Crystal, Space group, Theory, Incompressibility [GPa]
P2S, P21/m, rev-vdW-DF2, 32